formula	space group	theory	result
barium palladium rhodium oxide (BaPdRhO6)	P312, trigonal	r2SCAN meta-GGA	electron density of states mass 11 m_e; effective density of conduction states at 300 K 8.6e+20 per cm³; distance to the next conduction band of its spin 0.32 eV; hole mass 1.9 m_e; hole density of states mass 3.8 m_e; effective density of valence states at 300 K 1.9e+20 per cm³
Np(BH4)3	Fm-3c	r2SCAN meta-GGA	electron density of states mass 21 m_e; effective density of conduction states at 300 K 2.4e+21 per cm³; distance to the next conduction band of its spin 0.00 eV; distance to the conduction bottom of the other spin 0.71 eV; hole density of states mass 28 m_e; effective density of valence states at 300 K 3.7e+21 per cm³
strontium zirconium oxide (Sr4Zr3O10)	Pbca, orthorhombic	r2SCAN meta-GGA	electron density of states mass 0.93 m_e; effective density of conduction states at 300 K 2.2e+19 per cm³; distance to the next conduction band 0.00 eV; hole mass 7.2 m_e; hole density of states mass 13 m_e; effective density of valence states at 300 K 1.1e+21 per cm³
lithium plutonium sulfide (Li3PuS4)	P2/c, monoclinic	r2SCAN meta-GGA	electron density of states mass 6.4 m_e; effective density of conduction states at 300 K 4.1e+20 per cm³; distance to the next conduction band of its spin 0.00 eV; hole mass 1.5 m_e; hole density of states mass 3.4 m_e; effective density of valence states at 300 K 1.6e+20 per cm³